First-principles data

r²SCAN gives Cd1 Na2 O8 S2 in #15 a 4d orbital population per Cd atom (occupied states) of 10, an occupied Cd 4d band center relative to the valence band maximum of -5.98 eV, a 3p orbital population per S atom (occupied states) of 1.2, an occupied S 3p band center relative to the valence band maximum of -6.02 eV, a 2p orbital population per O atom (occupied states) of 5.0 and an occupied O 2p band center relative to the valence band maximum of -2.79 eV.